Calculations on Se8V4Zn [#216] (temperature: 300) with Boltzmann equation in r2SCAN yield a mean width of the phonons, as a share of their frequency, at 300 K by the Boltzmann equation in r2SCAN of 0.97 % and a share of the lattice thermal conductivity that is tunnelling between modes at 300 K by the Boltzmann equation in r2SCAN of 1.56 %.
With Boltzmann equation in r2SCAN, we obtain for La2O5Sn [#62] a mean width of the phonons, as a share of their frequency, at 300 K by the Boltzmann equation in r2SCAN of 8.35 %.